In3BN2P2 in P3m1; r²SCAN; lattice constant a 3.592 Å; unit cell dimension c 12.22 Å; crystallographic density Dx 5.414 g/cm3; mean NN distance 2.047 Å; shortest center-to-vertex distance in the B coordination polyhedron 1.538 Å; maximum first-shell bond length around boron 1.538 Å
Sc6OsO12 in R-3; r²SCAN; conduction-band effective mass 3.20 m_0
Zr2Te3Se in P-3m1; r2SCAN+rVV10 (remark: metallic, and in good metals electrons carry most of the heat); Pugh ratio (K/G) 1.39; longitudinal speed of sound 3.00 km s⁻¹; vt 1.82 km s⁻¹; average sound speed v_avg 2.01 km s⁻¹; θ_Debye 193 K; κ_min 0.38 W m-1 K-1
Ca6Se5S in C2/m; r2SCAN+rVV10 (remark: without LO-TO splitting); highest phonon wavenumber at q = 0 (without LO–TO splitting) 264 cm^-1